- tetragonal KCsSe in P4/nmm, in the unit cell of CsKS: hybrid DFT (HSE06) calculated E$_g$^dir 3.255 eV
- tetragonal In$_5$LiS$_4$Se$_4$ in P$\bar{4}$2m: DFT (r2SCAN) (remark: doubtful) harmonic average of the effective mass of holes over crystal directions 0.540 m_0
- O3-ScNaO$_2$ in R$\bar{3}$m, for T = 300 K: DFT (r2SCAN) cubic anharmonicity of the forces at classical thermal amplitudes as a percentage of the harmonic term 16, 4ph percentage of the scattering rate of heat-carrying modes 9, percentage contribution of tunneling to thermal conductivity 2
- rhombohedral Pd$_6$La$_2$As in R$\bar{3}$m: DFT (r2SCAN) ε″ (interband, 3 eV) 13, ε″ (interband, 5 eV) 8.6
- tetragonal Cu$_2$TiZr in P4/mmm: DFT (r2SCAN) net magnetization 0.42 μB/atom
- NaCl-type gallium(II) telluride, +0.75% isotropic strain within the (001) plane: DFT (r2SCAN) lowest q = 0 optical phonon frequency ν$_{opt}$ (minus sign if imaginary) 60.07 cm^-1
- orthorhombic YCa$_3$S$_4$ in Cmmm: DFT (r2SCAN) C11 130 GPa, C12 23.8 GPa, C13 57.3 GPa, C22 162 GPa, C23 23.2 GPa, C33 131 GPa
- tetragonal GaIr$_2$BaAs in I4mm: DFT (r2SCAN) Drude plasma frequency in the a direction 2.6 eV, Drude plasma energy ħω_p in the c direction 3.7 eV
- PrNiIn in P-62m: DFT (r2SCAN) (remark: 4f levels left out) calculated bandgap energy 0.00 eV
- trigonal ZrGe$_2$O$_6$ in P$\bar{3}$1m: DFT (r2SCAN) bulk elastic modulus 235 GPa
- hexagonal Al$_2$MnTi$_6$ in P$\bar{6}$2m: DFT (r2SCAN) DOS at the Fermi level 0.84 per eV per atom
- tetragonal Sr$_2$SbBr in I4$_1$/amd: DFT (PBEsol) bulk elastic modulus 28 GPa